TiAl(101) on AlF3(01−12) (rhombohedral trifluoride structure) by r2SCAN+rVV10 (remark: this method failed a lab check: a work of adhesion's change between two substrates) → ideal work of separation 0.850 J/m², work of adhesion (limited to the metal's work of cohesion) 0.848 J/m², Young's contact angle 126 degrees
AlInAs2(112) (P-4m2) [zincblende (110)]/K2SiF6(110) (Fm-3m) interface by r2SCAN+rVV10 → ideal work of separation 0.34 J/m², shortest interatomic distance across the interface 1.90 Å, interfacial dipole shift 1.72 eV